Computed values

Task: estimate the DFT-r2SCAN result for Ta$_{2}$NbO$_{6}$ (P4$_{2}$/mnm, tetragonal).
Answer: minimum Ta–O interatomic distance 1.98 Å and minimum Nb–O interatomic distance 2.13 Å

Q: What does DFT-r2SCAN give for a (0 0 1) slab of CaIrAl$_{4}$Si$_{2}$ (P4/mmm, tetragonal)?
A: The work function Φ is 3.02 eV.

Task: estimate the r2SCAN+U result for Na$_{3}$V$_{3}$O$_{8}$ (C2/c, monoclinic).
Answer: magnetic moment per atom 0.00 μ_B/atom

Task: estimate the PET-OMat-S (machine-learned potential) result for neutral interstitial nitrogen in MgCu$_{5}$ (R32, rhombohedral) (24-atom simulation cell, Mg-rich chemical potentials).
Answer: defect formation energy 1.06 eV

Q: What does DFT-r2SCAN give for AcCmN$_{2}$ (R$\bar{3}$m, rhombohedral)?
A: The real part of the dielectric function at 633 nm is 6.4 and the imaginary permittivity ε″ at 633 nm is 4.9.

Q: What does DFT-r2SCAN give for Mo3Re2Tc3 (R32)?
A: The G is 114 GPa and the Young's modulus E is 305 GPa.

Q: What does DFT-r2SCAN give for Sr$_{2}$CuZn$_{2}$P$_{3}$ (P6$_{3}$/mmc, hexagonal)?
A: The minimum Cu–P interatomic distance is 2.36 Å, the minimum Zn–P interatomic distance is 2.46 Å and the minimum Sr–P interatomic distance is 3.07 Å.

Q: What does DFT-HSE06 give for InGa6As7 (R3m)?
A: The computed bandgap energy is 0.89 eV.